Calculated properties

Crystal & Space group & Method & Result \\
\hline
Ca2Pd2Si & C2/c & r2SCAN & energy above hull 29 meV/atom; cohesive energy 4.21 eV/atom; states at Fermi level 0.50 per eV per atom; unenhanced Sommerfeld coefficient 5.90 mJ/(mol K²); density 5.12 g/cm³ \\
Ag3Au2Zn & Cmmm & r2SCAN & energy above hull 26 meV/atom; cohesive energy 2.91 eV/atom; states at Fermi level 0.27 per eV per atom; unenhanced Sommerfeld coefficient 3.78 mJ/(mol K²); density 12.89 g/cm³; formation energy with spin-orbit coupling -0.092 eV/atom \\
SrAu6Al & R-3m & r2SCAN & energy above hull 62 meV/atom; cohesive energy 3.65 eV/atom; states at Fermi level 0.19 per eV per atom; unenhanced Sommerfeld coefficient 3.60 mJ/(mol K²); density 12.31 g/cm³; formation energy with spin-orbit coupling -0.409 eV/atom \\
Pd5In2Bi & I4/mmm & r2SCAN & energy above hull 100 meV/atom; cohesive energy 3.85 eV/atom; states at Fermi level 0.38 per eV per atom; unenhanced Sommerfeld coefficient 7.12 mJ/(mol K²); density 11.49 g/cm³; formation energy with spin-orbit coupling -0.371 eV/atom \\